{"formula": "C7H10Al3FNO12P3", "sg": "P-1, No. 2", "case": "Va_O, Wyckoff site 2i, x = 0.35, y = 1.0, z = 0.81", "xc": "r²SCAN+rVV10 with HSE06 band edges", "zero phonon line (hole capture at charge 0) [eV]": 2.91, "relaxation energy (hole capture at charge 0) [eV]": 1.69, "mean phonon energy (hole capture at charge 0) [meV]": 77, "lower bound on the Huang Rhys factor (hole capture at charge 0)": 22.0, "classical barrier to nonradiative capture (hole capture at charge 0) [eV]": 0.22, "emission peak if radiative (hole capture at charge 0) [eV]": 1.22}